Calculated properties

r²SCAN run on Hf₅Si₄ (hafnium silicide) in P4₁2₁2 finished: share of the positive part of the expansion at 300 K that modes with a negative Grüneisen parameter cancel, by r2SCAN = 0.00 %, mean linear thermal expansion at 300 K in the full quasi-harmonic approximation by r2SCAN = 7.9 10⁻⁶/K, mismatch between 21 × 10⁻⁶/K and the mean linear thermal expansion at 300 K by r2SCAN = 13.4 10⁻⁶/K
r²SCAN run on CaAl4O7 in C2/c finished: share of the positive part of the expansion at 300 K that modes with a negative Grüneisen parameter cancel, by r2SCAN = 31 %, mean linear thermal expansion at 300 K in the full quasi-harmonic approximation by r2SCAN = 2.6 10⁻⁶/K, mismatch between 5 × 10⁻⁶/K and the mean linear thermal expansion from 300 to 1000 K by r2SCAN = 0.9 10⁻⁶/K; vs experiment: linear thermal expansion coefficient 5 10⁻⁶/K (273 to 1123 K)
r²SCAN run on Sc3Ir in Pnma finished: share of the positive part of the expansion at 300 K that modes with a negative Grüneisen parameter cancel, by r2SCAN = 0.00 %, mean linear thermal expansion at 300 K in the full quasi-harmonic approximation by r2SCAN = 11.4 10⁻⁶/K, mismatch between 21 × 10⁻⁶/K and the mean linear thermal expansion at 300 K by r2SCAN = 10.1 10⁻⁶/K
r²SCAN run on α-WLa₂O₆ finished: share of the positive part of the expansion at 300 K that modes with a negative Grüneisen parameter cancel, by r2SCAN = 2 %, mean linear thermal expansion at 300 K in the full quasi-harmonic approximation by r2SCAN = 7.5 10⁻⁶/K